First-principles data

With SevenNet-0 (machine-learned potential), we obtain for Mg3SSe2 in Cm, No. 8 a unit cell volume (12 atoms) of 308.0 Å³.
Calculations on LiBiSb2 in P-3m1 with r2SCAN meta-GGA yield a volume of the conventional unit cell of 107.3 Å³ and a number of formula units Z of 1.